DFT results

Mg3Ni2Sn3 (No. 63) / r2SCAN meta-GGA / N_3d(EF) of Ni in states/(eV·Ni atom): 0.49 / N_5s(EF) of Sn in states/(eV·Sn atom): 0.048 / N_5p(EF) of Sn in states/(eV·Sn atom): 0.49
H8Sr2Th (No. 71), at 300 K / r2SCAN meta-GGA / median phonon MFP for thermal transport: 32 nm / median heat-carrier speed: 2.4 km/s / median relaxation time τ of the heat carriers: 15 ps
chalcopyrite AlLiTe2, (110) facet / r2SCAN+rVV10 / surface energy γ: 0.49 J m-2
Si0.8Mg0.2O0.257N1.029 glass / r2SCAN+rVV10 (remark: a learned potential made the glass) / mean Born charge of Mg: 2.11 e / mean Born charge of N: -2.40 e / mean Born charge of O: -2.03 e / mean Born charge of Si: 3.21 e
P63/mmc TiSe(10-10) on Fm-3m MgO(100) / r2SCAN+rVV10 with HSE06 band edges (remark: this method failed a lab check: a barrier's change between two metals on one substrate) / n-type Schottky barrier height: 4.48 eV / p-type Schottky barrier height: 2.22 eV
AuCuMgZr (No. 216) / r2SCAN meta-GGA / perceptual lightness L*: 75 / a*: -5 / colour coordinate b*: 9 / CIELAB chroma C*: 11
Ba3O6PtZn (No. 167), Zn vacancy, in the growth that favours it most / r2SCAN with HSE06 band edges (remark: further charges may be stable) / defect formation energy at the valence band maximum (q = +1): 2.72 eV / defect formation energy at the valence band maximum (q = 0): 1.75 eV / defect formation energy at the valence band maximum (q = -1): 2.81 eV / defect formation energy at the valence band maximum (q = -2): 4.24 eV
luzonite Ga0.75Al0.25As, Si incorporated on the Ga sublattice / HSE06 hybrid DFT / ε(0/+) − Ev: 1.66 eV / Ec − ε(0/+): 0.00 eV
SiTe2 (No. 122) / HSE06 + spin-orbit coupling / intrinsic a-axis thermopower at 900 K: -74 μV/K / Sc (undoped, 900 K): -177 μV/K
AmCl4Li (No. 88) / r2SCAN meta-GGA / magnitude of CQ(Cl): 12.0 MHz / frequency of the uppermost Cl NQR line: 6.15 MHz
Ru2Si4TaTi (No. 99) / PET-OMat-S (machine-learned potential) / lowest q = 0 optical phonon frequency ν_opt (minus sign if imaginary): 100.4 cm^-1
LaY2PdAl3Si2 (Amm2) / r2SCAN meta-GGA / volume: 20.4 Å³ per atom